According to G0W0 from r²SCAN, before the exciton, cubic Ba2InO6Ta (Fm-3m) has a theoretical E_g (G0W0, no excitonic correction) of 6.43 eV.